r2SCAN run on YAu₂Ga [P6₃/mmc] finished: nearest-neighbour Au–Ga distance = 2.73 angstrom, nearest-neighbour Y–Au distance = 3.00 angstrom
r²SCAN+rVV10 run on Fr₂PbI₂Cl₂ [I4/mmm] finished: nearest-neighbour Pb–Cl distance = 2.84 angstrom, nearest-neighbour Pb–I distance = 3.21 angstrom, nearest-neighbour Fr–Cl distance = 3.76 angstrom
r2SCAN run on Sr3CuGe2 [Pnma] finished: nearest-neighbour Cu–Ge distance = 2.54 angstrom, nearest-neighbour Sr–Cu distance = 3.11 angstrom
r2SCAN run on Ca₂IrZn₂ [Immm] finished: nearest-neighbour Ir–Zn distance = 2.54 angstrom, nearest-neighbour Ca–Zn distance = 3.11 angstrom
r2SCAN run on Ag₃Zr₃S₈ [R-3m] finished: nearest-neighbour Ag–S distance = 2.49 angstrom, nearest-neighbour Zr–S distance = 2.56 angstrom
r2SCAN run on ZrMnNiAl5 [I4mm] finished: nearest-neighbour Ni–Al distance = 2.46 angstrom, nearest-neighbour Mn–Al distance = 2.50 angstrom, nearest-neighbour Zr–Al distance = 2.84 angstrom
r2SCAN run on Ba₂Pt₆SiB [R-3m] finished: nearest-neighbour Pt–B distance = 2.20 angstrom, nearest-neighbour Pt–Si distance = 2.50 angstrom, nearest-neighbour Ba–Pt distance = 3.28 angstrom
r2SCAN run on BiTiBO5 [C2/c] finished: nearest-neighbour B–O distance = 1.50 angstrom, nearest-neighbour Ti–O distance = 1.84 angstrom, nearest-neighbour Bi–O distance = 2.27 angstrom
r2SCAN run on NbAgIn2 [P4/mmm] finished: nearest-neighbour Ag–In distance = 2.98 angstrom, nearest-neighbour Nb–In distance = 2.98 angstrom
r2SCAN run on KNaEuTaO₅ [P4/nmm] finished: nearest-neighbour Ta–O distance = 1.84 angstrom, nearest-neighbour Na–O distance = 2.28 angstrom, nearest-neighbour Eu–O distance = 2.45 angstrom, nearest-neighbour K–O distance = 2.86 angstrom
r2SCAN run on Y₂FeRh₄B₄ [Fmmm] finished: nearest-neighbour Fe–B distance = 2.01 angstrom, nearest-neighbour Rh–B distance = 2.14 angstrom, nearest-neighbour Y–B distance = 2.95 angstrom
r2SCAN run on kesterite Cu₂ZnSnSe₄ finished: nearest-neighbour Cu–Se distance = 2.41 angstrom, nearest-neighbour Zn–Se distance = 2.46 angstrom, nearest-neighbour Sn–Se distance = 2.58 angstrom
r²SCAN+rVV10 run on Ta₂SiTe₄ [P2₁/c] finished: nearest-neighbour Si–Te distance = 2.71 angstrom, nearest-neighbour Ta–Si distance = 2.74 angstrom
r2SCAN run on LaAlO₃ [I4/mcm] finished: nearest-neighbour Al–O distance = 1.90 angstrom, nearest-neighbour La–O distance = 2.55 angstrom
r2SCAN run on ZrIrAl [Pnma] finished: nearest-neighbour Ir–Al distance = 2.55 angstrom, nearest-neighbour Zr–Ir distance = 2.64 angstrom
r²SCAN+U run on MnP4O11 [P21/c] finished: nearest-neighbour P–O distance = 1.46 angstrom, nearest-neighbour Mn–O distance = 2.10 angstrom